Compound	Space group	Method	Color coordinate L*	a* (CIELAB colour)	CIELAB b*	C*
Zr$_4$Sc	Imma	DFT (r2SCAN)	79	0.00	-1	1
NiV$_2$	Fmmm	DFT (r2SCAN)	81	2	5	5
Al$_3$AgCa$_3$Ge$_2$	P-62m	DFT (r2SCAN)	81	-4	4	6
V$_2$NbB$_6$	P6/mmm	DFT (r2SCAN)	80	0.00	13	13
Zn$_3$Au$_5$	Immm	DFT (r2SCAN)	88	1	10	10
GaIrCoHf	F-43m	DFT (r2SCAN)	71	0.00	-5	5
Au$_3$Mg$_4$Ge	P4/mmm	DFT (r2SCAN)	95	-1	4	4
PtFe$_3$N	Pm-3m	DFT (r2SCAN)	75	1	-2	2
Ru$_2$LaSi$_2$N	I4/mmm	DFT (r2SCAN)	70	-1	-2	2
LaNiCN	P4/nmm	DFT (r2SCAN)	62	-3	-7	8
ZrSnTe	P4/nmm	DFT (r2SCAN)	75	1	0.00	1
BiGaSr$_2$As	P2$_1$/m	r2SCAN+rVV10	63	-1	-5	5
ZnRh$_2$NiSc$_4$	R-3m	DFT (r2SCAN)	67	8	6	10
Ti$_3$Ge	Pm-3m	DFT (r2SCAN)	77	-3	-2	4
Ga$_2$Rh$_2$HfMg	P-3m1	DFT (r2SCAN)	78	-2	2	3
MnFe	P4/nmm	DFT (r2SCAN)	81	-4	1	4
Ir$_2$Sr$_2$Si$_2$B	C2/m	DFT (r2SCAN)	68	-3	3	4
Ga$_2$AgMg$_4$	Cmmm	DFT (r2SCAN)	88	-4	0.00	4
Al$_2$Cu$_3$Mg$_2$	R-3m	DFT (r2SCAN)	75	-5	-13	13
LuCuSb2	P4/nmm	DFT (r2SCAN)	75	3	-2	3
Pt$_3$Rh	Cmmm	DFT (r2SCAN)	90	0.00	2	2
ZnNiY	Pnma	DFT (r2SCAN)	80	2	-4	4
CaK$_8$Te$_6$	I-42m	r2SCAN+rVV10	39	4	-8	9
Fe7Co	Immm	DFT (r2SCAN)	77	1	2	2
Al$_3$Hf$_2$Mg	P6$_3$/mmc	DFT (r2SCAN)	80	-1	2	2
Hf4IrAg	P4/mmm	DFT (r2SCAN)	78	-3	4	5
Zr6In2ON	I4/mmm	DFT (r2SCAN)	78	-2	-4	5
ZnPtSi	Pnma	DFT (r2SCAN)	76	4	2	5
Zn$_3$PdSc$_2$	Fmmm	DFT (r2SCAN)	78	5	4	7
Ni2MnGe	Cmcm	DFT (r2SCAN)	76	0.00	3	3
ZnIn6Sn	C2/m	DFT (r2SCAN)	96	0.00	0.00	1
La8Cu2Al	C2/m	DFT (r2SCAN)	85	-2	2	3